Within DFT (r2SCAN), amorphous Te78Ge11In11 (remark: a learned potential made the glass) is found to have a static k value of 31.954.

amorphous C72Si28 (ρ = 2.176 g/cm³) was studied in r²SCAN+rVV10 (remark: a learned potential made the glass; this method failed its lab check; its conductivities tend to be low), where its Allen-Feldman thermal conductivity at 600 K equals 1.25 W/(m K).

Within r²SCAN with spin–orbit coupling, Li2(NH3BH3)(BH4)2 (space group Pnma) is found to have a spin-orbit-induced spin splitting in the valence band of 0.00 meV, a k-linear spin-splitting coefficient of the valence band of 0.00 eV Å, a conduction-band spin splitting Δ_c of 0.00 meV and a conduction-band spin-splitting constant α of 0.00 eV Å.

Within hybrid DFT (HSE06), Be2F8LiNa3 (space group #14) is found to have a calculated E_g^dir of 9.59 eV and a calculated band gap with SOC of 9.58 eV.